Computed values

[r2SCAN+rVV10] Au3CuSb4Sr2 (P-4m2): energy above the hull (EAH) = 78 meV atom⁻¹, atomisation energy per atom = 3.60 eV atom⁻¹, DOS at E_F = 0.29 per eV per atom, Sommerfeld parameter γ from the bare DOS at E_F = 6.8 mJ/(mol K²), theoretical density = 8.85 g/cm³, spin-orbit-corrected formation energy per atom = -0.544 eV atom⁻¹
[DFT-r2SCAN] CoSb2Ti6 (P-62m): energy above the hull (EAH) = 15 meV atom⁻¹, atomisation energy per atom = 4.67 eV atom⁻¹, DOS at E_F = 0.58 per eV per atom, Sommerfeld parameter γ from the bare DOS at E_F = 12.24 mJ/(mol K²), theoretical density = 6.26 g/cm³, spin-orbit-corrected formation energy per atom = -0.456 eV atom⁻¹